DFT results

## ZnHgSeTe [Pmm2]
DFT-PBE results
volume of the conventional unit cell (4 atoms): 119.9 Å³

## trigonal SnK2Cl6 [P-3m1]
DFT (LDA) results
remark: doubtful: it relaxed to a cell whose proportions differ from the given one's by over 8%
volume of the conventional unit cell: 225.3 Å³
number of atoms in the cell: 9

## trigonal Ti2MgN [P-3m1]
DFT-r2SCAN results
volume of the conventional unit cell: 116.8 Å³
number of formula units Z: 2

## orthorhombic Al3CuNiRu [Amm2]
DFT-PBEsol results
volume of the conventional unit cell: 155.8 Å³
number of atoms in the cell: 12
volume per atom: 12.98 Å³

## Ti2Ru [P4/mmm]
PET-MAD-S 1.6 (machine-learned potential) results
volume of the conventional unit cell (6 atoms): 92.68 Å³
volume per atom: 15.45 Å³

## rhombohedral MoNbNaO6 [R3]
DFT-r2SCAN results
volume of the conventional unit cell (hexagonal axes, Z = 6): 691.2 Å³
volume per atom: 12.80 Å³

## CoMnVO4 [Imma]
r2SCAN+U results
volume of the conventional unit cell: 304.4 Å³
number of atoms in the cell: 28

## cubic Cu [Im-3m]
optB88-vdW results
volume of the conventional unit cell (2 atoms): 23.81 Å³
volume per atom: 11.90 Å³

## orthorhombic ordered Ba0.5Sr0.5AlSi [Pmm2]
DFT-r2SCAN results
volume of the conventional unit cell: 158.8 Å³
number of atoms in the cell: 6
volume per atom: 26.47 Å³

## monoclinic ThMgLi2Te4 [P2/m]
CAM-B3LYP results
volume of the conventional unit cell: 234.7 Å³
number of atoms in the cell: 8

## tetragonal LiHF2 [P4/mmm]
DFT-PBE results
volume of the conventional unit cell: 48.58 Å³
number of atoms in the cell: 4
volume per atom: 12.14 Å³

## tetragonal Sc7ZrSb4 [I-42m]
DFT-r2SCAN results
volume of the conventional unit cell: 556.8 Å³
number of atoms in the cell: 24

## La2CrFeO6 [R-3]
MACE-MPA-0 (machine-learned potential) results
volume of the conventional unit cell (hexagonal axes, Z = 3): 372.8 Å³

## cubic OsCrLaKO6 [F-43m]
DFT-r2SCAN results
volume of the conventional unit cell: 480.8 Å³
number of atoms in the cell: 40
volume per atom: 12.02 Å³

## tetragonal TaTiGe [I4/mmm]
DFT-PBEsol results
volume of the conventional unit cell (12 atoms): 200.2 Å³

## monoclinic ordered PbS0.4Se0.2Te0.4 [C2/m]
DFT-HSE06 results
volume of the conventional unit cell: 603.2 Å³
number of atoms in the cell: 20

## rhombohedral Hf2SbS [R3m]
optB86b-vdW results
volume of the conventional unit cell (hexagonal axes): 240.2 Å³
number of atoms in the cell: 12

## orthorhombic NiSc2Mg2 [Fmmm]
DFT-r2SCAN results
volume of the conventional unit cell (20 atoms): 402.7 Å³
volume per atom: 20.13 Å³

## monoclinic ordered Hg0.2Zn0.4Cd0.4S0.2Te0.8 [C2]
GAM results
volume of the conventional unit cell (20 atoms): 661.0 Å³

## orthorhombic Co3Sr2O5 [Immm]
rigid-ion Morse (force field) results
volume of the conventional unit cell: 261.5 Å³
number of formula units Z: 2

## Sr3GaPO7 [P63mc]
DFT-PBE results
volume of the conventional unit cell: 399.0 Å³
number of atoms in the cell: 24

## LiVOsSi [F-43m]
DFT-r2SCAN results
volume of the conventional unit cell (16 atoms): 200.4 Å³
volume per atom: 12.52 Å³

## CsCdBr3 [P63/mmc]
LDA+U results
volume of the conventional unit cell (Z = 2): 311.2 Å³

## diamond cubic Si [Fd-3m]
r2SCAN+rVV10 results
volume of the conventional unit cell: 160.2 Å³
number of atoms in the cell: 8

## tetragonal Cu3Ta [P4/mmm]
DFT (LDA) results
volume of the conventional unit cell (Z = 1): 51.94 Å³
volume per atom: 12.99 Å³

## monoclinic La6PSb5 [C2/m]
DFT-r2SCAN results
volume of the conventional unit cell (24 atoms): 816.0 Å³

## monoclinic InAlHgO2Se2 [C2]
SevenNet-l3i5 (machine-learned potential) results
volume of the conventional unit cell (Z = 2): 326.5 Å³

## orthorhombic Ga3Ba4Si [Pmm2]
optB86b-vdW results
volume of the conventional unit cell (8 atoms): 267.0 Å³

## trigonal ReSnSe4 [P3m1]
rev-vdW-DF2 results
volume of the conventional unit cell: 141.2 Å³
number of formula units Z: 1
volume per atom: 23.54 Å³

## orthorhombic Tb2BaSe4 [Pnma]
DFT-r2SCAN results
volume of the conventional unit cell: 820.7 Å³
number of atoms in the cell: 28

## tetragonal NbSiSe [P4/nmm]
rVV10 results
volume of the conventional unit cell: 114.4 Å³
number of atoms in the cell: 6

## barite-type PbSO4
revPBE+D3 results
remark: D3 may have made this false
volume of the conventional unit cell: 333.4 Å³
number of atoms in the cell: 24